DFT results

DFT (r2SCAN) predicts that PdAu19Tl9PbSb4P16 (Pm) has a volume of the conventional unit cell of 1168 Å³, a number of formula units Z of 1 and a volume per atom of 23.36 Å³.
DFT-LDA gives L10 VPt a unit cell volume (Z = 1) of 26.97 Å³.